Computed values

tetragonal Ir<sub>2</sub>Nb<sub>2</sub>La in I4/mmm
functional: r²SCAN
unscreened plasma frequency: 4.61 eV
rms electron group velocity at E<sub>F</sub>: 5.40 ×10⁵ m/s
resistivity–mean free path product (ρλ): 12.7 ×10⁻¹⁶ Ω m²
smallest principal plasma frequency: 3.59 eV
largest principal plasma frequency: 5.04 eV
best-axis ρλ: 10.7 ×10⁻¹⁶ Ω m²

cubic AuV<sub>3</sub>N in Pm-3m
functional: r²SCAN
unscreened plasma frequency: 2.97 eV
rms electron group velocity at E<sub>F</sub>: 2.42 ×10⁵ m/s
resistivity–mean free path product (ρλ): 14.2 ×10⁻¹⁶ Ω m²

MgIrO4 in Pnc2
functional: r²SCAN
unscreened plasma frequency: 0.63 eV
rms electron group velocity at E<sub>F</sub>: 1.39 ×10⁵ m/s
resistivity–mean free path product (ρλ): 192 ×10⁻¹⁶ Ω m²
smallest principal plasma frequency: 0.43 eV
largest principal plasma frequency: 0.71 eV
best-axis ρλ: 153 ×10⁻¹⁶ Ω m²

monoclinic Au<sub>4</sub>Cu<sub>3</sub>Pt in C2/m
functional: r²SCAN
unscreened plasma frequency: 6.46 eV
rms electron group velocity at E<sub>F</sub>: 9.05 ×10⁵ m/s
resistivity–mean free path product (ρλ): 11.1 ×10⁻¹⁶ Ω m²
smallest principal plasma frequency: 5.88 eV
largest principal plasma frequency: 6.74 eV
best-axis ρλ: 10.0 ×10⁻¹⁶ Ω m²

hexagonal Zn<sub>6</sub>Pt<sub>4</sub>La in P-6m2
functional: r²SCAN
unscreened plasma frequency: 3.97 eV
rms electron group velocity at E<sub>F</sub>: 6.07 ×10⁵ m/s
resistivity–mean free path product (ρλ): 19.7 ×10⁻¹⁶ Ω m²
smallest principal plasma frequency: 2.94 eV
largest principal plasma frequency: 5.48 eV
best-axis ρλ: 10.7 ×10⁻¹⁶ Ω m²

cubic Ti<sub>4</sub>MnSe<sub>8</sub> in F-43m
functional: r²SCAN
unscreened plasma frequency: 1.13 eV
rms electron group velocity at E<sub>F</sub>: 1.48 ×10⁵ m/s
resistivity–mean free path product (ρλ): 62.6 ×10⁻¹⁶ Ω m²
transport spin polarisation: 97 %

Sc2FeSn6 in Cmmm
functional: r²SCAN
unscreened plasma frequency: 3.41 eV
rms electron group velocity at E<sub>F</sub>: 5.42 ×10⁵ m/s
resistivity–mean free path product (ρλ): 24.5 ×10⁻¹⁶ Ω m²
smallest principal plasma frequency: 2.63 eV
largest principal plasma frequency: 3.96 eV
best-axis ρλ: 18.9 ×10⁻¹⁶ Ω m²

monoclinic GaNiLa<sub>2</sub> in P2<sub>1</sub>/m
functional: r²SCAN
unscreened plasma frequency: 2.60 eV
rms electron group velocity at E<sub>F</sub>: 2.76 ×10⁵ m/s
resistivity–mean free path product (ρλ): 21.9 ×10⁻¹⁶ Ω m²
smallest principal plasma frequency: 2.11 eV
largest principal plasma frequency: 2.85 eV
best-axis ρλ: 17.5 ×10⁻¹⁶ Ω m²